First-principles data

When NbO(PO4) in P4/n is calculated with r²SCAN, the ε_inf is 3.81, the lowest optical phonon frequency ω_opt(Γ) is 69 1/cm, the highest Γ-point phonon frequency including LO–TO splitting is 1227 1/cm and the mean infrared-active phonon frequency is 335 1/cm. When AgZnPO4 in I-4 is calculated with GGA-PBEsol, the ε_inf is 3.35, the lowest optical phonon frequency ω_opt(Γ) is 49 1/cm, the highest Γ-point phonon frequency including LO–TO splitting is 1065 1/cm and the mean infrared-active phonon frequency is 96 1/cm. When In2MgF4 in I4/mmm is calculated with r²SCAN, the ε_inf is 4.09, the minimum optical vibrational frequency is -89 1/cm and the highest Γ-point phonon frequency including LO–TO splitting is 543 1/cm. When Bi2OS2 in P4/nmm is calculated with r²SCAN, the ε_inf is 13.48. We ran GGA-PBEsol on KNaB2O4 in R32 and found that its ε_inf is 2.46, its lowest optical phonon frequency ω_opt(Γ) is -73 1/cm and its highest Γ-point phonon frequency including LO–TO splitting is 1539 1/cm. When trisodium trithioarsenite (Na3AsS3) in P213 is calculated with r²SCAN, the ε_inf is 4.15, the lowest optical phonon frequency ω_opt(Γ) is 68 1/cm, the highest Γ-point phonon frequency including LO–TO splitting is 377 1/cm and the mean infrared-active phonon frequency is 124 1/cm. We ran r²SCAN on Na2ZrTeO6 in R-3 and found that its ε_inf is 3.79, its lowest optical phonon frequency ω_opt(Γ) is 77 1/cm, its highest Γ-point phonon frequency including LO–TO splitting is 855 1/cm and its mean infrared-active phonon frequency is 106 1/cm. We ran r²SCAN on antimony telluride iodide (SbTeI) in C2/m and found that its ε_inf is 10.87. When ErSCl in Pmmn is calculated with r²SCAN, the ε_inf is 4.21. We ran r²SCAN on Al2GaNa3F12 in P1 and found that its ε_inf is 1.77, its minimum optical vibrational frequency is 36 1/cm and its highest Γ-point phonon frequency including LO–TO splitting is 758 1/cm. When TlGa2VSe6 in P1 is calculated with r²SCAN, the ε_inf is 9.08. We ran r²SCAN on TlAlMo2O8 in P-3m1 and found that its ε_inf is 3.26, its lowest optical phonon frequency ω_opt(Γ) is -22 1/cm, its highest Γ-point phonon frequency including LO–TO splitting is 1013 1/cm and its static birefringence Δn(0) is 0.41. When NaAuS2O8 in P21/c is calculated with r²SCAN, the ε_inf is 3.14, the lowest optical phonon frequency ω_opt(Γ) is 39 1/cm, the highest Γ-point phonon frequency including LO–TO splitting is 1364 1/cm, the frequency of the softest polar mode is 39 1/cm and the static birefringence Δn(0) is 1.34. We ran r²SCAN on GaGeSiAs in R3m and found that its ε_inf is 12.54, its lowest optical phonon frequency ω_opt(Γ) is 72 1/cm, its highest Γ-point phonon frequency including LO–TO splitting is 405 1/cm and its polar coupling factor 1/ε(∞) − 1/ε(0) is 0.0052. When Na3BN2 in Immm is calculated with r²SCAN, the ε_inf is 3.18, the lowest optical phonon frequency ω_opt(Γ) is 43 1/cm, the highest Γ-point phonon frequency including LO–TO splitting is 1778 1/cm and the mean infrared-active phonon frequency is 192 1/cm. We ran HSE on TiBiSbO6 in P-31c and found that its ε_inf is 4.95, its lowest optical phonon frequency ω_opt(Γ) is -35 1/cm and its highest Γ-point phonon frequency including LO–TO splitting is 726 1/cm.